We ran r²SCAN+rVV10 on Fm-3m Al(100) on Pnma LaLuO3(100) (remark: this method failed a lab check: work of separation) and found that its W$_{sep}$ is 1.46 J/m².

When tetragonal Y$_5$Ge$_2$Sb in I4/mcm, #140 is calculated with DFT (r2SCAN), the C11 is 122 GPa, the C12 is 27.0 GPa, the C13 is 47.6 GPa, the C33 is 99.5 GPa, the C44 is 45.3 GPa and the C66 is 34.2 GPa.

We ran DFT (r2SCAN) on monoclinic Ba$_2$Ti$_3$O$_8$ in C2/m, #12 and found that its valence-band hole effective mass at an angle of 29° to the reciprocal axis a* is 1.2 m₀, its valence-band hole effective mass at an angle of 29° to c is 4.1 m₀ and its effective hole mass parallel to b is 4.9 m₀.

We ran r²SCAN+rVV10 on monoclinic KGdSiTe$_4$ in P2$_1$, #4 and found that its density of states effective mass for electrons is 1.3 m₀, its N$_C$ (300 K) is 3.7e+19 per cm³, its spacing of the two lowest conduction bands in the spin channel of the CBM is 0.27 eV, its energy separation to the opposite-spin conduction band minimum is 0.19 eV, its valence-band hole effective mass is 1.1 m₀ and its m$_h$* (DOS) is 1.9 m₀.

We ran r²SCAN+rVV10 on YBiSe3 in P21/m and found that its first moment of the normalized yttrium partial phonon density of states is 140 cm⁻¹, its first moment of the normalized bismuth partial phonon density of states is 75 cm⁻¹ and its first moment of the normalized selenium partial phonon density of states is 128 cm⁻¹.

When a-Se$_{0.68}$As$_{0.25}$Sn$_{0.07}$ is calculated with r²SCAN+rVV10 (remark: a learned potential made the glass), the mass density (ρ) is 4.506 g/cm3, the Young modulus is 15.214 GPa, the average coordination number is 2.407, the average nearest-neighbor bond length is 2.453 Å and the formation energy per atom is -0.076 eV per atom.

When a (101) slab of LaPd$_4$In$_2$ (ca. 9 Å thick, in the ordered crystal's own setting, outermost In sites occupied by Sn) is calculated with DFT (r2SCAN), the vacuum work function is 4.46 eV.

We ran DFT (r2SCAN) on monoclinic Ba$_2$NpTaO$_6$ in C2/m, #12 and found that its effective mass of electrons is 0.77 m₀.

When orthorhombic scandium tungstate is calculated with DFT (r2SCAN), the average partial charge on scandium by Bader partitioning is 2.22 e, the average partial charge on tungsten by Bader partitioning is 3.00 e and the average partial charge on oxygen by Bader partitioning is -1.12 e.

We ran r²SCAN+U+rVV10 on CsKFeBr4 in P-1 and found that its density of states effective mass for electrons is 23 m₀, its N$_C$ (300 K) is 2.8e+21 per cm³, its spacing of the two lowest conduction bands in the spin channel of the CBM is 0.00 eV, its valence-band hole effective mass is 32 m₀, its m$_h$* (DOS) is 12 m₀ and its effective DOS N$_v$ (T = 300 K) is 1.1e+21 per cm³.

We ran DFT (r2SCAN) on tetragonal LaMnAgGe$_2$ in I$\bar{4}$m2, #119 and found that its CIELAB lightness L* is 75, its colour parameter a* is -1, its CIELAB b* (+ yellow, − blue) is -2 and its CIELAB chroma is 2.

When tetragonal lithium aluminum oxide (LiAlO$_2$) in I$\bar{4}$2d, #122 (I$\bar{4}$ ordering) is calculated with SOGGA11-X, the calculated bandgap energy is 9.24 eV.

When (SBr3)(AsF6) in P21/c is calculated with r²SCAN+rVV10, the S quadrupolar coupling magnitude is 25.7 MHz and the highest nuclear quadrupole resonance frequency of sulfur is 12.9 MHz.

We ran DFT (PBEsol) on Mn2Pt2PdNi in P4mm and found that its cell volume per atom is 13.7 Å³ per atom.

When trigonal K$_3$Ti$_2$TaO$_8$ in P$\bar{3}$m1, #164 is calculated with DFT (r2SCAN), the Ta quadrupolar coupling magnitude is 195 MHz and the highest nuclear quadrupole resonance frequency of tantalum is 41.8 MHz.

We ran r²SCAN+rVV10 on Fd-3m LaRh2(111) on Fm-3m HfO2(111) and found that its shortest interfacial contact distance is 2.12 Å and its interfacial dipole is -0.86 eV.